1. Ti2Al3Pt3 (R-3m, rhombohedral), superlattice with a 1 + 1 repeat: EAM (force field) bulk modulus 155 GPa